DFT results

Formula & Symmetry & Case & Method & Result \\
\hline
Zr3Ga2 & P4/mbm, no. 127 & - & r2SCAN meta-GGA & modulus of elasticity in shear 71.3 GPa; Young's modulus of elasticity 177 GPa; transverse contraction ratio 0.25; theoretical density 6.86 g cm⁻³; hydrostatic bulk modulus 116 GPa; universal elastic anisotropy index 0.47 \\
Li2Mg3H8 & Cmce, no. 64 & - & HSE06 hybrid DFT & calculated minimum direct energy gap 4.22 eV; calculated SOC-corrected band gap 4.22 eV \\
La5IrAg2 & Pbam & - & r2SCAN meta-GGA & ħω_p (intraband, unscreened) 2.20 eV; minimum Drude plasma frequency over polarization directions 1.93 eV; lowest plasmon energy 11.27 eV; localised surface plasmon Q factor (−ε1/ε2) for 633 nm light 0.59; solar absorptivity of the opaque material 39 %; visible transmittance T_vis at a film thickness of 10 nm 37 % \\
InPS3 & C2/m & - & rVV10 & lowest optical phonon frequency at Γ (imaginary shown as negative) -218.0 cm-1 \\
Co5Rh & Amm2, no. 38 & - & r2SCAN meta-GGA & theoretical density 9.70 g cm⁻³ \\
Fd-3m C(100) on Pnma SrCO3(101) & - & - & r2SCAN+rVV10 & work of interfacial separation 0.345 J m-2; smallest cross-interface atomic separation 2.84 Å; interface dipole 0.174 eV \\
LaMg2Pd & Cmcm & - & r2SCAN meta-GGA & ħω_p (intraband, unscreened) 3.24 eV; minimum Drude plasma frequency over polarization directions 2.17 eV; lowest plasmon energy 10.89 eV; localised surface plasmon Q factor (−ε1/ε2) for 633 nm light 0.43; solar absorptivity of the opaque material 38 %; visible transmittance T_vis at a film thickness of 10 nm 26 % \\
Nd4O4Se3 & Amm2, no. 38 & electrons & HSE06 hybrid DFT & maximum power factor divided by relaxation time at room temperature with a Seebeck coefficient magnitude of at least 100 μV/K 14 ×10¹⁰ W/(m K² s) \\